DFT results

triclinic NiCo3F8 in P1, triclinic | r2SCAN+U | maximum spin moment within an atomic sphere 2.58 μB
rock-salt GdSb | r2SCAN+rVV10 | maximum spin moment within an atomic sphere 7.08 μB